Calculated properties

Compound & Space group & System & Functional & Result & experimental value \\
\hline
inverse spinel CoFe$_2$O$_4$ & Imma, No. 74 & transition: Curie & r²SCAN linear response & paramagnetic Curie temperature θ$_p$ from linear-response theory -959 K; magnon bandwidth from linear-response theory 166 meV; spin wave stiffness coefficient calculated by the linear-response method 1001 meV Å² & CoFe2O4 (inverse spinel, Fd-3m): Curie-Weiss temperature 812 K \\
TlFeS2 & Ima2 & transition: Néel & r²SCAN linear response & paramagnetic Curie temperature θ$_p$ from linear-response theory -1553 K; magnon bandwidth from linear-response theory 204 meV; spin-wave velocity (linear response) 72.3 km/s & - \\
FeRh3 & Pm-3m & transition: Curie & r²SCAN linear response & paramagnetic Curie temperature θ$_p$ from linear-response theory 522 K & - \\
CoOsTaO6 & P42nm & transition: Curie & r²SCAN linear response & paramagnetic Curie temperature θ$_p$ from linear-response theory -633 K; magnon bandwidth from linear-response theory 108 meV & - \\
hexagonal MnCoSi & P-62m, No. 189 & transition: Curie & r²SCAN linear response & paramagnetic Curie temperature θ$_p$ from linear-response theory 1216 K; magnon bandwidth from linear-response theory 822 meV & - \\
rhombohedral TlCoBr$_3$ & R-3c, No. 167 & transition: Néel & PBE+U linear response & paramagnetic Curie temperature θ$_p$ from linear-response theory -280 K; magnon bandwidth from linear-response theory 46 meV; spin-wave velocity (linear response) 20.9 km/s & - \\
RuCrSr₂O₆ & R3̄ & transition: Curie & r²SCAN linear response & paramagnetic Curie temperature θ$_p$ from linear-response theory -849 K; magnon bandwidth from linear-response theory 164 meV & - \\
tetragonal spinel CoMn$_2$O$_4$ & - & transition: Néel & r²SCAN linear response & paramagnetic Curie temperature θ$_p$ from linear-response theory -501 K & - \\
Ca2MnZnSb2F2 & P-4m2 & transition: Néel & r²SCAN linear response & paramagnetic Curie temperature θ$_p$ from linear-response theory -489 K; magnon bandwidth from linear-response theory 72 meV; spin-wave velocity (linear response) 32.3 km/s & - \\
monoclinic CaMnAs$_2$ & P2$_1$/m, No. 11 & transition: Néel & PBE linear response & paramagnetic Curie temperature θ$_p$ from linear-response theory -3234 K & - \\
KRuO3 & R-3 & transition: Néel & r²SCAN linear response & paramagnetic Curie temperature θ$_p$ from linear-response theory -966 K; magnon bandwidth from linear-response theory 218 meV; spin-wave velocity (linear response) 78.5 km/s & - \\
AgRuF7 & Imma & transition: Néel & PBE+U linear response & paramagnetic Curie temperature θ$_p$ from linear-response theory -67 K; magnon bandwidth from linear-response theory 158 meV; spin-wave velocity (linear response) 10.1 km/s & - \\